Simulation summary

With DFT (r2SCAN), we obtain for orthorhombic CuPtIrHf (Pmmm, No. 47) an absorptive part ε2 of the interband dielectric function averaged from 800 to 2500 nm of 17.
Calculations on Mn3Rh4Si (I4/mmm) with DFT (r2SCAN) yield an absorptive part ε2 of the interband dielectric function averaged from 800 to 2500 nm of 30.
With DFT (r2SCAN), we obtain for monoclinic Mo₃TiAs₄ (Pm, No. 6) an absorptive part ε2 of the interband dielectric function averaged from 800 to 2500 nm of 33.
With DFT (r2SCAN), we obtain for orthorhombic NbS (Pnma, No. 62) an absorptive part ε2 of the interband dielectric function averaged from 800 to 2500 nm of 29.